DFT results

According to r2SCAN+rVV10, rhombohedral Ba3CeInS6 [R-3c] has an energy above hull of 0.0 meV/atom, a cohesive energy of 5.05 eV/atom and a density of 4.78 g/cm³.
At the r2SCAN+U level, trigonal FeTiRuO6 [P-31c] shows an energy above hull of 46 meV/atom and a density of 5.34 g/cm³.
According to r2SCAN+U, trigonal TlCeCdBr6 [P-31c] has an energy above hull of 41 meV/atom and a density of 4.61 g/cm³.
At the DFT-r2SCAN level, RbPtF6 [P-1] shows an energy above hull of 0.0 meV/atom, a cohesive energy of 3.40 eV/atom, a density of 5.23 g/cm³ and a formation energy with spin-orbit coupling of -1.983 eV/atom.